Calculated properties

Compound	Space group	Method	Remark	Result
Sc$_2$Ir$_2$Al	Immm	r2SCAN	-	volume of the conventional unit cell (10 atoms) 176.9 Å³; volume per atom 17.69 Å³
Ta$_3$InC	Pm$\bar{3}$m	r2SCAN	-	volume of the conventional unit cell 81.13 Å³; number of atoms in the cell 5
CoMnO$_2$F$_2$	Cmmm	rVV10	not the ground state	volume of the conventional unit cell 130.0 Å³; number of formula units Z 2
BiSb2Se5	Pnnm	r2SCAN+rVV10	-	volume of the conventional unit cell (Z = 4) 897.9 Å³
AlB2-type TaB$_2$	-	PBE	-	volume of the conventional unit cell (3 atoms) 27.67 Å³
Ca4Al6O13	I-43m	r2SCAN	-	volume of the conventional unit cell 680.3 Å³; number of atoms in the cell 46
Sc$_2$ZnCdSn$_2$	Amm2	optPBE-vdW	-	volume of the conventional unit cell 261.6 Å³; number of atoms in the cell 12
V$_3$WIr$_4$	Cmmm	r2SCAN	-	volume of the conventional unit cell (16 atoms) 223.8 Å³